DFT results

DFT-HSE06 predicts that a (1 0 1̄) slab of C₆H₁₂CaMnO₁₂ [C2/c] (top layer H (out of 3 H), then 2 H (out of 3 H) and C, from the bulk band edges) has an E_vac − E_CBM of 1.57 eV.
DFT-HSE06 gives a (1 0 0) slab of Nd₃Au₃Bi₄ [I4̄3d] (top layer 2 Bi, then Nd₂Au₂, from the bulk band edges) (remark: 4f levels left out) an E_vac − E_CBM of 3.76 eV.
DFT-HSE06 predicts that a (112̄0) slab of CdAl₄P₄Se [R3m] (top layer CdAl₄P₄Se, then CdAl₄P₄Se, from the bulk band edges) has an E_vac − E_CBM of 3.76 eV.
DFT-r2SCAN gives a (213̄4) slab of La₃YO₆ [R3̄] (top layer LaO, then LaO and La₂Y₂O₈, from the bulk band edges) an E_vac − E_CBM of 0.43 eV.
DFT-r2SCAN predicts that the (010) surface of BaAs2O6 [C2/c] (ending in 2 O over As, from the bulk band edges) has an E_vac − E_CBM of 4.45 eV.
DFT-HSE06 predicts that a (1 0 0) slab of CsSO₃F [P2₁/c] (top layer O, then O and CsS, from the bulk band edges) has an E_vac − E_CBM of 0.85 eV.
DFT-HSE06 gives the (001) surface of Ba2CuSi2O7 [P-421m] (ending in 2 Ba over 2 O, from the bulk band edges) an E_vac − E_CBM of -0.30 eV.
SCAN predicts that a (1 1 0) slab of Pb₃Sn₂S₃Se₂ [I4mm] (11.8 Å thick) has an E_vac − E_CBM of 3.16 eV.
r2SCAN+rVV10 predicts that the (100) surface of zinc-blende MgSe [F-43m] (ending in half a plane of Mg over Se, from the bulk band edges) has an E_vac − E_CBM of 2.58 eV.
DFT-HSE06 gives the (100) surface of HgCd2Te2Se [Cmc21] (ending in HgSe over Cd, from the bulk band edges) an E_vac − E_CBM of 4.72 eV.
DFT-r2SCAN predicts that a (0 1 1) slab of ordered Ga₀.₂₅Al₀.₇₅N [Pm] (top layer GaAlN₂, then Al₂N₂, from the bulk band edges) has an E_vac − E_CBM of 2.03 eV.
DFT-HSE06 predicts that a (1 1 0) slab of LiSbF₄ [P2₁3] (top layer F, then Li, from the bulk band edges) has an E_vac − E_CBM of 2.05 eV.
DFT-r2SCAN predicts that a (1 1 1) slab of Hg₂GeO₄ [Fddd] (top layer Hg, then O, from the bulk band edges) has an E_vac − E_CBM of 5.46 eV.
HISS predicts that a (1 1 0) slab of GeSi₂ [I4₁/amd] (d_slab = 9.6 Å, hydrogen termination) has an E_vac − E_CBM of 3.38 eV.
DFT-r2SCAN predicts that the (10-10) surface of Cs2TcF6 [P-3m1] (ending in Cs over F, from the bulk band edges) has an E_vac − E_CBM of 2.08 eV.
DFT-r2SCAN gives the (0001) surface of K2LiAlH6 [R-3m] (ending in half a plane of Li over KH3, from the bulk band edges) an E_vac − E_CBM of -0.43 eV.
DFT-HSE06 gives a (0 0 1) slab of Ag₂HgGeTe₂S₂ [C2] (top layer half a layer of Hg, then Te, from the bulk band edges) an E_vac − E_CBM of 4.59 eV.
DFT-PBEsol gives a neutral vacant Sb site (Va_Sb) in a sheet of SbAsO₃ (30 atoms/cell) (remark: doubtful) an E_vac − E_CBM of 5.95 eV.
DFT-r2SCAN gives a (112̄0) slab of Ba₂LaRuO₆ [R3̄] (top layer half a layer of O, then O, from the bulk band edges) an E_vac − E_CBM of 3.83 eV.
DFT-r2SCAN gives a (1 0 1) slab of LiCl [P4₂/mnm] (10.1 Å thick) an E_vac − E_CBM of 1.30 eV.
r2SCAN+U predicts that the (010) surface of Na2TiCl4 [Pbam] (ending in Na over Cl, from the bulk band edges) has an E_vac − E_CBM of 2.38 eV.
DFT-HSE06 gives a (0 1 0) slab of KNdW₂O₈ [C2/m] (top layer Nd, then 2 O and W, from the bulk band edges) (remark: 4f levels left out) an E_vac − E_CBM of 0.93 eV.
r2SCAN+U gives a (1 1 4̄) slab of Ag₃FeV₂O₈ [C2/c] (top layer O, then O and O, from the bulk band edges) an E_vac − E_CBM of 5.09 eV.
r2SCAN+U+rVV10 predicts that a (0 0 1) slab of C₄H₂₀MnN₄O₁₈V₆ [P1̄] (top layer O (out of V₂OH), then V, half a layer of O, O, OH, OH₂, CH, V₂H (out of V₂OH) and CNH, from the bulk band edges) has an E_vac − E_CBM of 5.94 eV.
DFT-HSE06 predicts that a (1 1 1̄) slab of CuGaTeSe [Cc] (top layer Se, then Ga, from the bulk band edges) has an E_vac − E_CBM of 4.08 eV.
r2SCAN+U predicts that the (10-12) surface of MnSb2O6 [P-31m] (ending in O over Sb, from the bulk band edges) has an E_vac − E_CBM of 5.21 eV.
BEEF-vdW predicts that a (1 0 0) slab of MgCu₂GeSe₄ [I4̄2m] (8.6 Å thick) has an E_vac − E_CBM of 4.77 eV.
DFT-HSE06 predicts that a (101̄1) slab of CaGa₂As₂ [R3̄m] (top layer Ga, then As, from the bulk band edges) has an E_vac − E_CBM of 2.87 eV.
HSEsol predicts that a (0 1 0) slab of ordered In₀.₅Al₀.₅N [Pna2₁] (16.6 Å thick) has an E_vac − E_CBM of 3.80 eV.
DFT-r2SCAN predicts that a (101̄4) slab of BaGa₂O(BO₃)₂ [R32] (top layer O, then Ga, O and O, from the bulk band edges) has an E_vac − E_CBM of 1.84 eV.
DFT-HSE06 gives the (001) surface of BiNbO4 [P-1] (ending in O over Bi, from the bulk band edges) an E_vac − E_CBM of 3.54 eV.
HSE12s gives the (010) surface of orthorhombic BeSiN2 [Pna21] (14.4 Å film) an E_vac − E_CBM of 2.37 eV.